Calculated properties

PtSiS (Pbca) was studied in r²SCAN, where its energy relative to the most stable decomposition products equals 5 meV per atom.